Calculations on CaO3Ru (R-3, no. 148) with r²SCAN yield a main component Vzz of the EFG tensor at Ca of 0.88 ×10²¹ V/m², an EFG asymmetry parameter η at the Ca site of 0.00, an unsigned quadrupole coupling constant (QCC) of Ca of 0.865 MHz, a max. NQR freq. (Ca) of 0.185 MHz, a main component Vzz of the EFG tensor at Ru of -17.4 ×10²¹ V/m² and an EFG asymmetry parameter η at the Ru site of 0.00.
Calculations on CaN4Sr2U (P2/m, no. 10) with r²SCAN yield a main component Vzz of the EFG tensor at Ca of -4.01 ×10²¹ V/m², an EFG asymmetry parameter η at the Ca site of 0.54, an unsigned quadrupole coupling constant (QCC) of Ca of 3.96 MHz, a max. NQR freq. (Ca) of 0.823 MHz, a main component Vzz of the EFG tensor at U of -37.6 ×10²¹ V/m² and an EFG asymmetry parameter η at the U site of 0.40.
Calculations on Fe2Pt8V (C2/m, no. 12) with r²SCAN yield a main component Vzz of the EFG tensor at V of 1.97 ×10²¹ V/m², an EFG asymmetry parameter η at the V site of 0.47, an unsigned quadrupole coupling constant (QCC) of V of 2.48 MHz, a max. NQR freq. (V) of 0.519 MHz and a main component Vzz of the EFG tensor at Fe of -0.60 ×10²¹ V/m².
With r²SCAN, we obtain for HfTiZnZr (P4mm, no. 99) a main component Vzz of the EFG tensor at Zn of -2.24 ×10²¹ V/m², an EFG asymmetry parameter η at the Zn site of 0.00, an unsigned quadrupole coupling constant (QCC) of Zn of 6.62 MHz and a max. NQR freq. (Zn) of 1.99 MHz.